| Crystal | Symmetry | Theory | Result |
|---|---|---|---|
| β-quartz GeO₂ | - | GGA-PBEsol | unit-cell volume (9 atoms) 150.5 Å³ |
| Ta-Ru compound TaRu₃ | Pm3̄m, cubic | GGA-PBE | unit-cell volume (Z = 1) 59.47 Å³ |
| K₄InBr₂Cl₃ | C2/m, monoclinic | HSE06 hybrid DFT | unit-cell volume (Z = 2) 686.6 Å³; volume per atom 34.33 Å³ |
| Ti₂V(PO₄)₃ | R3̄c, rhombohedral | r2SCAN+U | unit-cell volume (hexagonal axes) 1331 Å³; number of formula units Z 6 |